Computed values

* HgTe in P3221, Pm on Hg's site, in the growth that favours it most: r2SCAN+rVV10 with HSE06 band edges (remark: further charges may be stable) formation energy with Fermi level in mid gap 1.03 eV
* LaRhO3 (lanthanum rhodate) in No. 62, antisite lanthanum on the rhodium sublattice, defect formation energy minimized over growth conditions: r2SCAN with HSE06 band edges formation energy with Fermi level in mid gap 2.16 eV
* Sr3O(CO4) in No. 140, yttrium at the strontium position, Wyckoff site 8h, x = 0.18, y = 0.68, z = 0, growth conditions giving the lowest defect formation energy: r2SCAN with HSE06 band edges formation energy with Fermi level in mid gap 1.49 eV
* Rb2Li2SiO4 in No. 2, lithium vacancy defect, 2i site, fractional coordinates 0.43, 0.19, 0.44, growth regime where this defect forms most readily: r2SCAN with HSE06 band edges (remark: further charges may be stable) formation energy with Fermi level in mid gap 0.06 eV
* Ti2Rh2SbAs in No. 6, interstitial hydrogen, defect formation energy minimized over growth conditions: r2SCAN with HSE06 band edges formation energy with Fermi level in mid gap 1.79 eV
* GaAlTe3 in No. 9, interstitial hydrogen, defect formation energy minimized over growth conditions: r2SCAN+rVV10 with HSE06 band edges formation energy with Fermi level in mid gap 1.43 eV
* Mg2Mo3O8 in P63mc, interstitial Mg, in the growth that favours it most: r2SCAN with HSE06 band edges (remark: further charges may be stable) formation energy with Fermi level in mid gap -0.40 eV
* BaTa2O6 in P-31m, interstitial Ta, in the growth that favours it most: r2SCAN with HSE06 band edges formation energy with Fermi level in mid gap -0.01 eV
* ZrF4 (zirconium tetrafluoride) in No. 14, antimony at the zirconium position, defect formation energy minimized over growth conditions: r2SCAN with HSE06 band edges formation energy with Fermi level in mid gap 0.76 eV
* 2H-CuAlO2 in P63/mmc, O vacancy, in the growth that favours it most: r2SCAN with HSE06 band edges (remark: further charges may be stable) formation energy with Fermi level in mid gap 4.34 eV
* Ag2BiSbSe4 in No. 74, tin at the antimony position, defect formation energy minimized over growth conditions: r2SCAN with HSE06 band edges formation energy with Fermi level in mid gap 0.08 eV
* Ge3Si13 in No. 1, indium at the germanium position, Wyckoff 1a (0.5, 0.82, 0.06), at the chemical potential limit that most favors the defect: r2SCAN with HSE06 band edges formation energy with Fermi level in mid gap 1.10 eV
* RbNaZn2P2 in No. 164, lithium at the zinc position, defect formation energy minimized over growth conditions: r2SCAN with HSE06 band edges (remark: further charges may be stable) formation energy with Fermi level in mid gap 0.51 eV
* MgSi2B12 in Pnma, As on Si's site, site 4c at 0.42 0.25 0.1, in the growth that favours it most: r2SCAN with HSE06 band edges formation energy with Fermi level in mid gap 0.61 eV
* monoclinic silicon arsenide in No. 12, tellurium at the arsenic position, 4i site, fractional coordinates 0.04, 0, 0.32, growth regime where this defect forms most readily: r2SCAN+rVV10 with HSE06 band edges formation energy with Fermi level in mid gap 0.81 eV
* LaTaO4 (lanthanum tantalate) in No. 36, fluorine at the oxygen position, Wyckoff 4a (0, 0.34, 0.78), at the chemical potential limit that most favors the defect: r2SCAN with HSE06 band edges (remark: further charges may be stable; The perfect crystal gains by a distortion that a defect or a carrier set off in another calculation, so it is probably unstable at 0 K, and these numbers are for the undistorted form) formation energy with Fermi level in mid gap -1.13 eV